[PBE+D3(BJ)] Bi3Te2Se (P-3m1): unit cell volume = 385.8 Å³, number of atoms in the cell = 12, volume per atom = 32.15 Å³
[DFT-HSE06] NbVNi2 (Imma): unit cell volume = 208.0 Å³, number of formula units Z = 4
[EAM (force field)] γ-AlTi (P4/mmm): cell volume V = 34.78 Å³, number of atoms in the cell = 2
[DFT-HSE06] Ti2LuO5F (Pnma): volume of the unit cell (Z = 4) = 401.0 Å³, volume per atom = 11.14 Å³
[DFT-r2SCAN] Cr2FeN3 (C2/m): unit cell volume = 217.0 Å³, number of formula units Z = 4
[DFT (LDA)] 1T-NbSe2 (P-3m1): unit-cell volume = 60.36 Å³, number of atoms in the cell = 3
[rVV10] C18H4I4N4S4 (P-1): conventional cell volume (Z = 1) = 534.9 Å³, volume per atom = 15.73 Å³
[DFT-r2SCAN] Pd9Fe2Mg (P4/mmm): volume of the conventional unit cell (12 atoms) = 175.7 Å³